DFT results

Q: What does r2SCAN+rVV10 give for CsTl2SbBr6 in R3, No. 146?
A: The cesium 5p occupation number per atom is 6.0, the barycentre of the filled part of the Cs 5p band referenced to the valence band edge E_v is -7.37 eV, the thallium 6s occupation number per atom is 2.0, the barycentre of the filled part of the Tl 6s band referenced to the valence band edge E_v is -3.62 eV, the thallium 6p occupation number per atom is 0.8 and the antimony 5s occupation number per atom is 2.0.

Task: estimate the hybrid DFT (HSE06) result for RbBrCl4 in P-1, No. 2.
Answer: calculated band gap E_g 3.06 eV

Task: estimate the r2SCAN+rVV10 result for C42H22N8O2 in C2, No. 5.
Answer: electron effective mass along the c axis 1.8 m_e and effective mass of electrons along the crystallographic b axis 2.5 m_e

Q: What does hybrid DFT (HSE06) give for SrTiSiO5 in P2_1/c, No. 14?
A: The calculated band gap E_g is 4.71 eV.

Task: estimate the DFT (r2SCAN) result for Sc12Co5In in Immm, No. 71.
Answer: average Bader volume per Sc atom 14.1 Å³, average Bader volume per Co atom 26.0 Å³ and average Bader volume per In atom 41.2 Å³

Task: estimate the r2SCAN+rVV10 shifted to the HSE06 gap result for 2H-CrS2 in P6_3/mmc, No. 194.
Answer: calculated onset–gap separation (E_onset − E_gap) 0.12 eV, direct absorption edge (α = 10 μm⁻¹) 1.17 eV, direct optical absorption coefficient α at λ = 589 nm 8.5 per μm and maximum theoretical PV efficiency for a 0.5-micrometer-thick absorber (direct absorption only) 28.6 %

Q: What does DFT-PBEsol give for cobalt on the aluminum site (Co_Al) in RbAlC2O6 in R-3, No. 148 (substituted fraction x = 1/4)?
A: The total spin magnetic moment of the cell is 4 Bohr magnetons and the largest local spin magnetic moment μ_spin is 2.904 Bohr magnetons.

Task: estimate the DFT-PBEsol result for Pb3ZrTiRuO9 in Amm2, No. 38 ((100) plane strained biaxially by +1.2%).
Answer: volume 13.1 Å^3/atom

Q: What does r2SCAN+rVV10 give for C22H32NiO4P2S4 in P-1, No. 2?
A: The band gap pressure coefficient is 34.8 meV/GPa, the calculated band gap volume deformation potential is -0.31 eV, the calculated direct-gap volume deformation potential a_V is -0.29 eV and the incompressibility K is 8.8 GPa.

Q: What does DFT (r2SCAN) give for LaYIrO6 in P-31c, No. 163?
A: The main component V_zz of the EFG tensor at O is 7.84 ×10²¹ V/m², the (V_xx − V_yy)/V_zz at the O site is 0.02, the size of the O NMR quadrupolar coupling C_Q is 4.86 MHz and the highest nuclear quadrupole resonance frequency of oxygen is 1.46 MHz.

Task: estimate the DFT (r2SCAN) result for RhSbO4 in Imma.
Answer: electron effective mass along the c axis 0.66 m_e, effective mass of electrons along the crystallographic b axis 0.94 m_e and electron effective mass along the a axis 1.1 m_e

Task: estimate the r2SCAN+rVV10 result for Na2YbCdSb2 in Pmc21.
Answer: hull distance 0.0 meV atom⁻¹, cohesive energy 2.62 eV atom⁻¹, mass per unit volume 5.89 g cm⁻³ and formation energy E_f calculated with spin–orbit coupling (SOC) -0.706 eV atom⁻¹

Task: estimate the DFT (r2SCAN) result for V6RuIr in Amm2, No. 38.
Answer: total DOS at the Fermi energy calculated with SOC 0.58 per eV per atom and cohesive energy per atom with spin-orbit coupling (SOC) 5.45 eV atom⁻¹

Q: What does r2SCAN+U give for beta-VO(SO4) in Pnma?
A: The size of the S NMR quadrupolar coupling C_Q is 2.38 MHz and the highest nuclear quadrupole resonance frequency of sulfur is 1.37 MHz.

Task: estimate the DFT (r2SCAN) result for FeAlGe2 in R-3m, No. 166 (remark: the magnetic order is undecided).
Answer: maximum local magnetic moment 2.49 Bohr magnetons, μ_0M_s 0.31 T, magnitude of the spin polarization at the Fermi level 4 % and energy gain of the FM state over the most stable alternative spin configuration 0.0 meV per magnetic atom

Q: What does r2SCAN+U give for Rb2Co(SO4)2·6H2O in P2_1/c, No. 14?
A: The hull distance is 0.0 meV atom⁻¹ and the mass per unit volume is 2.58 g cm⁻³.
In experiments on it, the density is 2.56 g/cm³ (monoclinic, 288 K).

Task: estimate the r2SCAN+rVV10 result for Ba2AsP in Cm, No. 8 (calculated at 300 K).
Answer: a-axis lattice thermal conductivity 3.2 W/m·K, b-direction phonon thermal conductivity k_ph 3.1 W/m·K and c-axis lattice thermal conductivity 2.1 W/m·K

Task: estimate the HSE06+SOC result for Ba3Si2P4 in C2/c.
Answer: undoped Seebeck coefficient at 600 K in the density-of-states scattering model -985 uV/K and undoped Seebeck coefficient at 900 K in the density-of-states scattering model -668 uV/K

Task: estimate the DFT (r2SCAN) result for a neutral zinc vacancy (V_Zn) in ZrTiZn4 in F-43m, No. 216 (24-atom supercell).
Answer: average outward displacement of the defect's nearest neighbors -0.072 Å and maximum host-atom displacement Δr_max 0.075 Å

Q: What does DFT (r2SCAN) give for LiScO2 in I4_1/amd, No. 141?
A: The CBM effective mass is 0.75 m_e.

Task: estimate the r2SCAN+rVV10 result for RbZnScCl6 in P-31c, No. 163.
Answer: volume 28.6 Å^3/atom

Q: What does DFT (r2SCAN) give for Mo5Ge3 in P6_3/mcm, No. 193?
A: The magnetic moment is 0.10 μ_B/atom.

Q: What does r2SCAN+rVV10 give for Ta2NiSe7 in C2/m, No. 12?
A: The average Bader volume per Ni atom is 10.9 Å³, the average Bader volume per Ta atom is 12.8 Å³ and the average Bader volume per Se atom is 25.6 Å³.

Q: What does DFT (r2SCAN) give for ScPdAg in Cmcm?
A: The volume is 17.6 Å^3/atom.

Q: What does DFT (r2SCAN) give for VMnCoRu in F-43m, No. 216?
A: The avg. Bader charge (V) is 1.10 e, the avg. Bader charge (Mn) is 0.54 e, the avg. Bader charge (Co) is -0.46 e and the avg. Bader charge (Ru) is -1.17 e.

Q: What does DFT (r2SCAN) give for Zr4ZnSnC2 in P-6m2, No. 187?
A: The main component V_zz of the EFG tensor at C is 0.13 ×10²¹ V/m² and the (V_xx − V_yy)/V_zz at the C site is 0.00.

Q: What does DFT (r2SCAN) give for Ba2TaN3 in Cmcm, No. 63 (remark: has imaginary modes; without LO-TO splitting)?
A: The maximum zone-center phonon frequency (no LO-TO splitting) is 992 1/cm.

Task: estimate the DFT (r2SCAN) result for Co3As in Fm-3m, No. 225.
Answer: bulk modulus B_0 186 GPa

Q: What does r2SCAN+SOC give for YZr2F11 in Ibam, No. 72?
A: The r2SCAN E_g w/ SOC is 6.63 eV.

Task: estimate the r2SCAN+rVV10 result for the TiAg2Al (110) surface in P4/mmm, No. 123 (d_slab = 6.3 Å).
Answer: E_vac − E_F 4.35 eV

Q: What does PET-OMAD-S (machine-learned potential) give for R-phase NiTi in P-3, No. 147 (applied [0001]–[1-100] shear of +3.38%)?
A: The strain-induced change in total energy is 1.506 meV atom⁻¹ and the shearing stress is 1.103 GPa.

Task: estimate the DFT (r2SCAN) result for SrCa(CO3)2 in Pmc2_1, No. 26.
Answer: magnetic moment 0.00 μ_B/atom